Within r2SCAN, LuYV2O8 (space group I-4m2) is found to have a unit cell volume of 312.5 Å³, a number of formula units Z of 2 and a volume per atom of 13.02 Å³. Within r2SCAN, CdAsP (space group I212121, No. 24) is found to have a cell volume V (12 atoms) of 286.5 Å³. MgAc2N2Br2 (space group I4/mmm, No. 139) was studied in r2SCAN+rVV10, where its unit cell volume equals 300.6 Å³ and its number of formula units Z equals 2. Within PBEsol, Sn2CuPd3Sb6 (space group R-3, No. 148) is found to have a unit cell volume (hexagonal axes) of 806.6 Å³ and a number of formula units Z of 3. AlPt2 (space group Fm-3m, No. 225) was studied in EAM (force field), where its volume of the unit cell equals 194.9 Å³ and its number of atoms in the cell equals 12. CuLa2LiO2Se2 (space group P-4m2, No. 115) was studied in r2SCAN, where its volume of the conventional unit cell (8 atoms) equals 147.4 Å³. Within HISS, GeO2 (space group I-4m2, No. 119) is found to have a volume of the unit cell of 424.8 Å³ and a number of formula units Z of 8. zavaritskite (BiOF) was studied in r2SCAN, where its unit cell volume (6 atoms) equals 87.08 Å³. Within PBEsol, CuCo3CaB (space group P6/mmm, No. 191) is found to have a volume of the conventional unit cell of 146.8 Å³ and a number of atoms in the cell of 12. CuTaS2 (space group P63mc, No. 186) was studied in PBE, where its cell volume V equals 131.6 Å³ and its number of formula units Z equals 2. W3Ta2 (space group I4/mmm, No. 139) was studied in EAM (force field), where its volume of the unit cell equals 165.8 Å³, its number of atoms in the cell equals 10 and its volume per atom equals 16.58 Å³. Sn2ZrSe6 (space group C2/m, No. 12) was studied in optB88-vdW, where its cell volume V equals 489.6 Å³, its number of atoms in the cell equals 18 and its volume per atom equals 27.20 Å³. Within PET-OMat-S+D3(BJ) (machine-learned potential), ordered HgTe0.5Se0.5 (space group P-4m2, No. 115) is found to have a unit cell volume (4 atoms) of 129.3 Å³. Within r2SCAN, KRb2CuO2 (space group I4/mmm) is found to have a unit cell volume (Z = 2) of 284.0 Å³ and a volume per atom of 23.67 Å³. Within HSE06, Zn2AuTi (space group Fm-3m, No. 225) is found to have a cell volume of 244.7 Å³ and a number of atoms in the cell of 16. Within r2SCAN+D4, covellite CuS is found to have a unit cell volume of 198.5 Å³ and a number of atoms in the cell of 12.